Calculated properties

r²SCAN predicts that monoclinic double perovskite NbYbSr2O6 (at 300 K) has a lattice thermal conductivity within one 100 nm grain (a) of 2.3 W/(m K), a lattice thermal conductivity within one 100 nm grain (b) of 2.2 W/(m K) and a lattice thermal conductivity within one 100 nm grain (c) of 2.3 W/(m K). r²SCAN gives CuGeSiP3 (Cm) (at 300 K) a lattice thermal conductivity within one 100 nm grain (a) of 7.6 W/(m K), a lattice thermal conductivity within one 100 nm grain (b) of 13 W/(m K) and a lattice thermal conductivity within one 100 nm grain (c) of 7.0 W/(m K). r2SCAN+U predicts that manganotantalite (manganese tantalate) (at 600 K) has a lattice thermal conductivity within one 100 nm grain (a) of 2.0 W/(m K), a lattice thermal conductivity within one 100 nm grain (b) of 2.2 W/(m K) and a lattice thermal conductivity within one 100 nm grain (c) of 3.3 W/(m K). r²SCAN gives ZrY2O5 (Pnma) (at 300 K) a lattice thermal conductivity within one 100 nm grain (a) of 3.9 W/(m K), a lattice thermal conductivity within one 100 nm grain (b) of 5.5 W/(m K) and a lattice thermal conductivity within one 100 nm grain (c) of 4.7 W/(m K). r²SCAN predicts that Ga2CuAsSe2 (I-4m2) (at 600 K) has a lattice thermal conductivity within one 100 nm grain (a) of 2.9 W/(m K), a lattice thermal conductivity within one 100 nm grain (b) of 2.9 W/(m K) and a lattice thermal conductivity within one 100 nm grain (c) of 1.6 W/(m K). r²SCAN gives ScCuSrS3 (Cmcm) (at 300 K) a lattice thermal conductivity within one 100 nm grain (a) of 3.2 W/(m K), a lattice thermal conductivity within one 100 nm grain (b) of 1.3 W/(m K) and a lattice thermal conductivity within one 100 nm grain (c) of 1.8 W/(m K). r²SCAN predicts that BiInTa2O8 (P-1) (at 300 K) has a lattice thermal conductivity within one 100 nm grain (a) of 1.9 W/(m K), a lattice thermal conductivity within one 100 nm grain (b) of 1.9 W/(m K) and a lattice thermal conductivity within one 100 nm grain (c) of 1.9 W/(m K). r2SCAN+U+rVV10 gives V(SO4)2 (C2/m) (at 300 K) a lattice thermal conductivity within one 100 nm grain (a) of 1.2 W/(m K). r2SCAN+rVV10 gives PaAcS4 (P4/mmm) (at 600 K) a lattice thermal conductivity within one 100 nm grain (a) of 2.2 W/(m K), a lattice thermal conductivity within one 100 nm grain (b) of 2.2 W/(m K) and a lattice thermal conductivity within one 100 nm grain (c) of 1.3 W/(m K). r2SCAN+U predicts that Mg2MnP2O8 (P2_1/c) (at 600 K) has a lattice thermal conductivity within one 100 nm grain (a) of 2.7 W/(m K), a lattice thermal conductivity within one 100 nm grain (b) of 2.2 W/(m K) and a lattice thermal conductivity within one 100 nm grain (c) of 2.6 W/(m K). r²SCAN gives calcium thioaluminate (Pnma) (at 300 K) a lattice thermal conductivity within one 100 nm grain (a) of 2.0 W/(m K), a lattice thermal conductivity within one 100 nm grain (b) of 2.8 W/(m K) and a lattice thermal conductivity within one 100 nm grain (c) of 3.1 W/(m K).